Computed values

| crystal | symmetry | functional | remark | result |
|---|---|---|---|---|
| CsErS<sub>2</sub> | No. 166 | PBEsol+U | other calculations of this phase find no net moment | net moment 3.0 μB/formula unit |
| Li<sub>5</sub>CuSe<sub>3</sub> | No. 156 | r2SCANh | - | magnetic moment 0.00 μB/formula unit |
| AgV<sub>2</sub>O<sub>6</sub> | No. 2 | r2SCAN+U | - | magnetic moment 0.00 μB/formula unit |
| SrZnVF<sub>6</sub> | No. 149 | r2SCAN+U | - | total magnetic moment per formula unit 3.00 μB |
| Mn<sub>3</sub>NiS<sub>6</sub> | No. 148 | DFT-PBEsol | another spin order may be lower | total magnetic moment 7.80 μB/formula unit |
| BaMnAu2 | P4/mmm | DFT-PBEsol | another spin order may be lower | magnetic moment 4.20 μB per formula unit |
| LuMgTiH<sub>7</sub> | No. 147 | r2SCAN+rVV10 | the magnetic order is undecided | magnetic moment 0.47 μB per formula unit |
| CoPd<sub>5</sub> | No. 65 | DFT (LDA) | - | net magnetic moment 3.71 μB/formula unit |
| LiSr2Zn2GaN4 | P21 | DFT-r2SCAN | - | magnetic moment per formula unit 0.00 μB |
| TlBaGaTe<sub>5</sub> | No. 140 | r2SCAN+rVV10 | - | magnetic moment per formula unit 0.00 μB |
| CoZnO<sub>3</sub> | No. 148 | PW91 | another spin order may be lower | net moment per formula unit 1.0 μB |
| LiVSiO<sub>5</sub> | No. 11 | r2SCAN+U | - | total magnetic moment per formula unit 0.00 Bohr magnetons |
| MoO<sub>3</sub>-II | - | r2SCAN+D4 | - | total spin moment per formula unit 0.00 μB |
| KDy2Cu3S5 | Cmcm | r2SCAN+rVV10 | 4f moments left out | magnetic moment per formula unit 0.00 μB |
| Zr<sub>4</sub>Co<sub>4</sub>Ge<sub>7</sub> | No. 139 | DFT-r2SCAN | - | total magnetic moment 0.00 μB/formula unit |
| Cd<sub>4</sub>(BH<sub>4</sub>)Br<sub>7</sub> | No. 156 | r2SCAN+rVV10 | - | net magnetic moment 0.00 μB per formula unit |